When trigonal ordered Mg0.5Cd0.5Se (space group P3m1) is calculated with GGA-PBEsol, the relative energy E_rel (reference: P-6m2 structure) is -67.79 meV per atom.